With r²SCAN+U and HSE06, we obtain for Cr2Ba2CsF11 (#139) a static dielectric constant κ of 7.0.